tetragonal WCo2Ni (P4/mmm) by DFT-PBEsol => unit cell volume (4 atoms) 45.16 Å³
orthorhombic BiCrGeO5 (Pbam) by DFT (r2SCAN) => unit cell volume 373.1 Å³, number of atoms in the cell 32, volume per atom 11.66 Å³
Ag2TlGaSSe3 (P1) by r2SCANh => unit cell volume 207.5 Å³, number of atoms in the cell 8
cubic CuZnAs (F-43m) by r2SCAN+rVV10 => unit cell volume 188.8 Å³, number of formula units Z 4